First-principles data

compound & space group & case & method & remark & surface energy [J m⁻²] \\
\hline
orthorhombic Lu2 O6 W1 (010) & No. 19 & - & r2SCAN & - & 1.1 \\
K4Cu2Te2S & Pbcn & (111) surface & r2SCAN & perhaps lowered by a distortion & 0.2 \\
monoclinic Cu2 S3 Ti1 (40-1) & No. 12 & CuS termination above S & r2SCAN & - & 0.3 \\
HfCrB4 & P6/mmm & (20-23) surface & r2SCAN & - & 2.9 \\
tetragonal Ge1 O4 Zr1 (110) & No. 141 & 9.5 Å film & r²SCAN+rVV10 & - & 1.5 \\
orthorhombic Cu1 S3 Sc1 Sn1 (110) & No. 36 & - & r2SCAN & - & 0.5 \\
hexagonal Fe6 Mo1 Ti2 (10-11) & No. 189 & - & r2SCAN & - & 2.6 \\
monoclinic Hf3 N4 (110) & No. 13 & - & r2SCAN & - & 1.5 \\